Simulation summary

Task: estimate the r2SCAN meta-GGA result for Cs2H2FCl3 (Fmm2).
Answer: conventional cell volume (Z = 4) 900.7 Å³

Q: What does r2SCAN meta-GGA give for CaSe3 (Aea2)?
A: The unit cell volume (16 atoms) is 421.0 Å³ and the volume per atom is 26.31 Å³.

Q: What does HSE06 hybrid DFT give for CsRbBr2Cl4 (R-3m)?
A: The cell volume V (hexagonal axes) is 810.9 Å³ and the number of atoms in the cell is 24.

Q: What does rev-vdW-DF2 give for In2Si2Te3Se3 (R3)?
A: The cell volume (hexagonal axes) is 843.6 Å³ and the number of formula units Z is 3.

Q: What does DFT (PBEsol) give for RuSc2Mg (P4/mmm)?
A: The conventional cell volume is 78.86 Å³ and the number of formula units Z is 1.

Q: What does r²SCAN+rVV10 give for RhY4Se2 (Cmcm)?
A: The volume of the unit cell is 705.6 Å³, the number of formula units Z is 4 and the volume per atom is 25.20 Å³.

Task: estimate the MACE-MPA-0 (machine-learned potential) result for Cu3Co3Mo4 (P3m1).
Answer: volume of the conventional unit cell (10 atoms) 134.7 Å³

Task: estimate the PW91 result for rock-salt LaS (Fm-3m).
Answer: cell volume 205.8 Å³, number of formula units Z 4 and volume per atom 25.73 Å³